{"formula": "monoclinic HfZrS2TeSe", "sg": "C2", "xc": "DFT (PBEsol)", "unit cell volume [Å³]": 761.9, "number of formula units Z": 4, "volume per atom [Å³]": 31.75}